First-principles data

MnPd4 [I4/m]
functional: r2SCAN
Mn RMS displacement per axis at 298 K: 0.084 Å
Pd RMS displacement per axis at 298 K: 0.076 Å

divanadium carbide (V2C) [P-3m1]
functional: r2SCAN
V RMS displacement per axis at 298 K: 0.054 Å
C RMS displacement per axis at 298 K: 0.059 Å